Sc2CrF8 in C2/m, (010) surface, ending in 2 F over Sc2CrF4 | r2SCAN+U | sphere-integrated magnetic moment of the topmost chromium atoms 3.13 μ_B
Cu(SCN)2(001) surface in P-1, #2, top layer S, then C | r2SCAN+rVV10 | sphere-integrated magnetic moment of the topmost copper atoms 0.48 μ_B
grattarolaite (Fe3O3(PO4)) in R3m, #160, (11-20) slab, top layer half a plane of FeO, then half a plane of FeO and O | r2SCAN+U | sphere-integrated magnetic moment of the topmost iron atoms 3.67 μ_B
CrH2(100) surface in I4/mmm, #139, top layer half a plane of CrH2, then CrH2 | r²SCAN | sphere-integrated magnetic moment of the topmost chromium atoms 2.84 μ_B
Co(BF4)F in C2/c, (100) surface, ending in F over F and CoBF | r2SCAN+U | sphere-integrated magnetic moment of the topmost cobalt atoms 2.57 μ_B
MgNiO2(001) surface in I41/amd, #141, top layer MgNiO2, then MgNiO2 | r2SCAN+U | sphere-integrated magnetic moment of the topmost nickel atoms 1.65 μ_B
Ruddlesden-Popper Sr3Fe2O6 in I4/mmm, (101) surface, ending in FeO over O | r2SCAN+U | sphere-integrated magnetic moment of the topmost iron atoms 3.66 μ_B
Ni2Pt7(10-10) surface in P-31m, #162, top layer NiPt2, then 3 Pt | r²SCAN | sphere-integrated magnetic moment of the topmost nickel atoms 1.27 μ_B
spinel Ni3S4(111) surface, top layer half a plane of Ni, then S | r²SCAN | sphere-integrated magnetic moment of the topmost nickel atoms 0.02 μ_B
Sr3Mn2O8(01-12) surface in R-3m, #166, top layer O, then Sr, O and Mn | r2SCAN+U | sphere-integrated magnetic moment of the topmost manganese atoms 1.53 μ_B
Sr2CoZnN(110) surface in P4/mmm, #123, top layer half a plane of Sr, then CoZnN | r²SCAN | sphere-integrated magnetic moment of the topmost cobalt atoms 1.34 μ_B